## TaTl2RbF8 (P2/m)
HSE06 results
calculated direct gap E_g^dir: 4.27 eV
calculated band gap with SOC: 4.14 eV
calculated minimum direct band gap with spin-orbit coupling: 4.19 eV

## Pb3TeSeBr2 (P-1)
rev-vdW-DF2 results
remark: doubtful: it includes the strain energy of another functional's geometry
ΔH_f: -0.73 eV per atom

## Bi2SeS2 (Pnma)
rev-vdW-DF2 results
Debye-averaged speed of sound: 1.69 km/s
max. P-wave velocity V_P over all directions: 3.42 km/s
minimum sound velocity over all directions: 1.13 km/s
acoustic impedance Z (polycrystal): 19.2 MRayl
Cahill minimum thermal conductivity κ_min at 300 K: 0.36 W/(m K)

## YPt2 (Fd-3m)
r2SCAN results
interband contribution to ε_2 at 0.5 eV: 48
interband contribution to ε_2 at 0.75 eV: 69
interband contribution to ε_2 at 1 eV: 33
interband contribution to ε_2 at 1.25 eV: 31
interband contribution to ε_2 at 1.5 eV: 18
interband contribution to ε_2 at 2 eV: 37

## HfZr2N4 (Cmcm)
HSE06 results
calculated direct gap E_g^dir: 0.97 eV
calculated band gap with SOC: 0.72 eV

## Nd2As4O9 (P-1)
r2SCAN results
remark: 4f levels left out
band-gap shift per unit pressure: -7.9 meV/GPa
calculated bandgap volume deformation potential α_V: 0.22 eV
calculated logarithmic volume derivative of the minimum direct bandgap: 1.73 eV
inverse volume compressibility: 27.8 GPa

## 1T-niobium(IV) selenide (P-3m1), +3.6% [11-20]/[0001] shear strain
BEEF-vdW results
remark: without LO-TO splitting
highest Γ-point phonon frequency: 297 1/cm

## cubic tetranickel nitride
r2SCAN results
ΔH_f: 0.09 eV per atom

## Fd-3m ZrW2(111) on Cmc21 Si2N2O(110)
r2SCAN+rVV10 results
remark: this method failed a lab check: work of separation
interfacial work of separation: 3.08 J/m^2

## LaCuOS (P4/nmm)
HSE06 results
calculated direct gap E_g^dir: 2.99 eV
experimental value: band gap = 3.14 eV (tetragonal, direct)

## Ca3ZrSi2O9 (P21/c), Ho on Ca's site, site 4e at 0.12 0.17 0.09
HSE06 results
remark: further charges may be stable; 4f levels left out
ε(0/+) − E_v: 5.60 eV
E_c − ε(0/+): 0.73 eV

## Pr2(HPO3)3·H2O (P21/c), Pr vacancy, site 4e at 0.09 0.21 0.46, in equilibrium with the phases into which the crystal would decompose
r2SCAN with HSE06 band edges results
ΔE_f(q = +1) with the Fermi energy at the VBM: 3.99 eV
ΔE_f(q = -1) with the Fermi energy at the VBM: 6.62 eV
ΔE_f(q = -3) with the Fermi energy at the VBM: 15.23 eV

## AgY3O6 (P-1)
r2SCAN with spin–orbit coupling results
remark: The undoped crystal's own electrons and holes change the coefficient by 10 μV/K or more up to 10¹⁸ per cm³ at 900 K, and the second set's often at heavier doping and lower temperature too. Those values hang on the gap, and on giving electrons and holes the same relaxation time. r2SCAN usually makes a gap too narrow. HSE06 gives these bands a gap of 2.47 eV
intrinsic S(900 K) along the σ_max axis: 25 μV K⁻¹
Seebeck coefficient S of the undoped material at 900 K along the axis of second-highest conductivity: -170 μV K⁻¹
thermopower S at 900 K (undoped, direction of third-highest electrical conductivity): -46 μV K⁻¹

## PuPb2NaO6 (R3)
r2SCAN results
hole effective mass m_h* in the (001) plane: 1.1 m_e
hole eff. mass (c direction): 1.4 m_e

## Ag2CaSiTe4 (I-42m)
r2SCAN with spin–orbit coupling results
Seebeck coefficient at zero doping and 900 K with 1/τ(E) ∝ DOS(E): 183 μV K⁻¹

## Pb4Cd2S3Se3 (C2/m), +1.5% uniaxial strain along [010]
r2SCAN results
lowest zone-center optical phonon frequency (negative if imaginary): -37.18 1/cm